Simulation summary

I6K2RbTl3 in C2/m, monoclinic
functional: r2SCAN+rVV10
4p orbital population per Rb atom (occupied states): 6.0
centre of gravity of the occupied Rb 4p states with respect to the top of the valence band: -9.93 eV
3p orbital population per K atom (occupied states): 6.0
centre of gravity of the occupied K 3p states with respect to the top of the valence band: -12.87 eV
6s orbital population per Tl atom (occupied states): 2.0
centre of gravity of the occupied Tl 6s states with respect to the top of the valence band: -3.72 eV